Simulation summary

| Compound | Symmetry | Case | Theory | Result |
|---|---|---|---|---|
| tetragonal Sr2Mn2OSe2F2 | I4/mmm | - | DFT (r2SCAN) | isochoric specific heat at 298 K 0.417 J/(g K) |
| trigonal Fe7Ni2 | P-3m1 | biaxial ε∥ = +2.4%, (0001) plane | rVV10 | net magnetic moment 2.18 μB/atom |
| I-4 ZnGa2S4(100) on P63mc GaN(11-20) | - | - | r2SCAN+rVV10 with HSE06 band edges | valence offset (film less substrate) 0.246 eV; conduction offset (film less substrate) 0.619 eV |
| AgCu2Cl6 | P-1 | - | hybrid DFT (HSE06) | calculated band gap 1.10 eV |
| orthorhombic BaAl2Se2Te2 | Cccm | -1% uniaxial deformation along [100] | DFT (r2SCAN) | longest distance from Ba to its first shell of neighbours 3.573 Å; mean transverse strain 0.278 % |
| hexagonal KSn2 | P63/mmc | - | DFT (r2SCAN) | absorption of a small sphere in water (400 to 700 nm) 23 μm²/μm³; absorption of a small sphere in water (700 to 1350 nm) 3.8 μm²/μm³ |
| Cs3SO4H | P-43m | on the lattice of Cs3SO4F | hybrid DFT (HSE06) | mean distance to the nearest neighbour 2.145 Å; mean distance from the H site to its 6 nearest neighbours 2.982 Å |
| orthorhombic DyCd3(010) surface | Cmcm | 2 Cd termination above Dy | DFT (r2SCAN) | outer atoms move out from slab middle (Cd) -0.09 Å |
| cubic MgS | F-43m | Li_Mg center, in the growth environment that most promotes this defect | r2SCAN with HSE06 band edges | formation energy with Fermi level in mid gap 0.36 eV |
| Ca3Ti2Si3O12 garnet | - | - | r2SCAN+U shifted to the HSE06 gap | onset of direct absorption at 10 per μm 6.19 eV; direct absorption at 589 nm 0.00 per μm; efficiency of an ideal solar cell 0.5 μm thick by direct absorption 0.4 % |
| tetragonal Ga2Se2Te | I41md | - | HISS | calculated widest gap near the Fermi level 2.936 eV; calculated gap between filled and empty levels 2.936 eV |
| tetragonal Ti5RhSb2(110) surface | I4/mcm | 2 Ti termination above Sb | DFT (r2SCAN) | work function 3.84 eV |
| CaPtF6(01-12) [R-3] on a HfZrO4(102) [P21] [ferroelectric hafnia (210)] substrate | - | - | r2SCAN+rVV10 | work of separation 1.06 J/m²; shortest distance across 2.10 Å; interface dipole 0.298 eV |
| monoclinic Pb3Gd8O8 | C2/m | - | DFT (r2SCAN) | calculated band gap with spin-orbit coupling 0.00 eV |
| trigonal Nb2TeSe3 | P3m1 | - | r2SCAN+rVV10 | resistivity times mean free path along worst axis 116 ×10⁻¹⁶ Ω m²; spin polarisation of current 17 % |
| EuHfO3 | Imma | - | DFT (r2SCAN) | magnetisation 1.20 T |